Calculated properties

Ga2SiSe (I-42d, no. 122) by HSE06 → magnetic moment per formula unit 0.00 μB
Ba2PbTiO6 (Fm-3m, no. 225) by HSE06 → net moment 0.00 μB per formula unit
CuMgGaSe3 (Cc) by rev-vdW-DF2 → net moment per formula unit 0.00 μB
CdI2-type VI2 (P-3m1) by HSE06+D3(BJ) (remark: other calculations of this phase find no net moment) → net moment per formula unit 3.0 μB
SnO2 (tin(IV) oxide) (P4_2/nmc, no. 137) by HSE06+D3 → net moment 0.00 μB/formula unit
hexagonal MnFeGe by WC (remark: other calculations of this phase find no net moment) → magnetic moment per formula unit 3.95 μB
Cu2FeBr4 (I-42m, no. 121) by LDA → net moment per formula unit 0.00 μB
Ra2CuScO4 (P4/mmm) by HSE06 → total spin moment per formula unit 0.00 μB
Ta6V3Fe3C2 (Imm2, no. 44) by PBE (remark: other calculations of this phase find no net moment) → magnetic moment 2.74 μB per formula unit
A15 Mo3Ga by r2SCAN → total magnetic moment 0.00 μB per formula unit
HoCoGe (Pnma, no. 62) by r2SCAN (remark: 4f moments left out) → total magnetic moment 0.00 μB per formula unit
Ni6Ga2B (Fm-3m) by r2SCAN → total spin moment per formula unit 0.00 μB
CrPtSe4 (P2/m) by LDA (remark: another spin order may be lower) → net moment per formula unit 2.51 μB
NiAlSb (R-3m, no. 166) by r2SCAN+rVV10 → magnetic moment 0.00 μB per formula unit
UNTe (P4/nmm, no. 129) by r2SCAN (remark: the magnetic order is undecided) → magnetic moment per formula unit 1.00 μB
Ga4As2Se3 (Imm2) by r2SCAN+rVV10 → magnetic moment per formula unit 0.00 μB
CoNi3S4 (P-43m, no. 215) by r2SCAN+rVV10 → net magnetic moment 1.40 μB per formula unit
TlLaSe2 (Fd-3m, no. 227) by r2SCAN+rVV10 → total spin moment 0.00 μB/formula unit
Zr2Nb2In (I4/mmm) by r2SCAN → magnetic moment per formula unit 0.00 μB
Tl2VCl5F (I4mm) by SCAN+rVV10 (remark: other calculations of this phase find no net moment) → net moment 1.00 μB/formula unit
LaVNO (P4/mmm, no. 123) by mTASK → net moment per formula unit 0.00 μB
SrRhP (P21/c) by r2SCAN+rVV10 → net moment per formula unit 0.00 μB
Sc2Co3Cu (R-3m, no. 166) by r2SCAN → total magnetic moment 3.37 μB per formula unit
ZrAl4 (Cmmm, no. 65) by r2SCAN → magnetic moment per formula unit 0.00 μB
LaZn3As3 (Pnma, no. 62) by r2SCAN+rVV10 → total spin moment 0.00 μB per formula unit
SmPdHg (P-62m, no. 189) by r2SCAN+rVV10 (remark: 4f moments left out) → magnetic moment 0.00 μB/formula unit
Ba3Ce4O9 (R3) by HSE06 → net moment 4.0 μB/formula unit
CdIn2SnN4 (I-42m, no. 121) by r2SCAN → net magnetic moment 0.00 μB/formula unit
ZnMoF6 (R-3, no. 148) by WC → magnetic moment per formula unit 2.0 μB
SmRhSe3 (Pnma, no. 62) by PBE (remark: 4f moments left out) → total magnetic moment 0.00 μB/formula unit
CaGe3Te4 (R3m, no. 160) by r2SCAN+rVV10 → net magnetic moment per formula unit 0.00 μB
BaFe6O10 (Fm-3, no. 202) by r2SCAN+U → net magnetic moment per formula unit 0.00 μB